At the SG4 level, CaAlSi (Imma, no. 74) shows a cell volume V of 227.6 Å³ and a number of atoms in the cell of 12.

At the r2SCAN+rVV10 level, Tm2YIn3Te6 (C2/m, no. 12) shows a cell volume V of 785.3 Å³ and a number of formula units Z of 2.

According to MS-B86bl, LuScSe2 (P4/mmm, no. 123) (remark: doubtful: the cell isn't fully relaxed) has a cell volume V of 86.13 Å³ and a number of atoms in the cell of 4.

According to vdW-DF3-opt1, ScAgAl (P-6m2) has a cell volume V of 54.96 Å³, a number of formula units Z of 1 and a volume per atom of 18.32 Å³.

At the DFT (PBE) level, NdMnB4 (Pbam, no. 55) shows a cell volume V of 245.5 Å³ and a number of formula units Z of 4.

According to r2SCAN meta-GGA, Sc2CoPt (Fm-3m, no. 225) has a cell volume V of 269.1 Å³ and a number of atoms in the cell of 16.

At the BEEF-vdW level, CaIn3Zn (I4mm, no. 107) shows a cell volume V of 266.9 Å³, a number of atoms in the cell of 10 and a volume per atom of 26.69 Å³.

According to LAK, rocksalt CdSe has a cell volume V (Z = 4) of 195.3 Å³.